Simulation summary

compound & space group & case & theory & defect luminescence FWHM at 300 K [eV] \\
\hline
Cd2TeSe & P-4m2 & Cu on Cd's site & the study of a defect (r2SCAN+rVV10, along one configuration coordinate) & 0.21 \\